Simulation summary

With PBEsol, we obtain for AlSb (I-4m2) a unit cell volume of 90.43 Å³ and a number of formula units Z of 2.

Calculations on ScPb2AsO6 (Fm-3m) with MACE-MPA-0 (machine-learned potential) yield a unit-cell volume of 507.3 Å³, a number of formula units Z of 4 and a volume per atom of 12.68 Å³.

Calculations on BiSbSeTe2 (P2/m) with PET-OMAD-S+D3(BJ) (machine-learned potential) yield a unit-cell volume (10 atoms) of 289.2 Å³.

Calculations on MoIrRh3Ni3 (P-4m2) with r2SCAN yield a unit cell volume of 102.7 Å³ and a number of atoms in the cell of 8.

Calculations on GaAlBAs3 (P3m1) with WC yield a volume of the unit cell (6 atoms) of 119.0 Å³.

Calculations on cristobalite-type BAsO4 (I-4) with PBEsol yield a unit cell volume (Z = 2) of 139.3 Å³.

With PBEsol, we obtain for Rb2HfF4Cl2 (C2/m) a unit-cell volume (18 atoms) of 401.5 Å³.

With LDA, we obtain for KGaOSe (Pmm2) a cell volume of 86.25 Å³ and a number of atoms in the cell of 4.

With r²SCAN+rVV10, we obtain for Mo3Al2 (P4/mbm) a conventional cell volume (10 atoms) of 151.1 Å³.

With PET-OMat-S (machine-learned potential), we obtain for Tm2PdPtSb2 (P-4m2) a unit cell volume (6 atoms) of 140.9 Å³.

Calculations on Ag2InGaS4 (I-4) with r²SCAN+rVV10 yield a unit-cell volume of 363.5 Å³ and a number of formula units Z of 2.

Calculations on BaCo4Cu5Ge4 (I4/mcm) with PBE yield a cell volume V (56 atoms) of 822.1 Å³ and a volume per atom of 14.68 Å³.

Calculations on Sc2GeSe4 (Fd-3m) with r²SCAN+rVV10 yield a volume of the unit cell (Z = 8) of 1425 Å³ and a volume per atom of 25.45 Å³.

Calculations on Ba2Hg (I4/mmm) with r2SCAN yield a unit cell volume (6 atoms) of 274.3 Å³ and a volume per atom of 45.72 Å³.

With r2SCAN, we obtain for CsAuHg (Pnma) a volume of the unit cell (Z = 4) of 393.8 Å³.

With r2SCAN, we obtain for V2MoO6 (P42/mnm) a conventional cell volume (18 atoms) of 185.8 Å³.